Formula	Functional	Base-10 logarithm of the direct electron Auger coefficient [cm⁶/s]	log10 of the direct hole Auger coefficient C_p [cm⁶/s]
GaIn3As4 at +1.3% strain	golden rule with model ε(q) on k·p from HSE with spin-orbit coupling, exact exchange interpolated by composition	-27.21	-27.62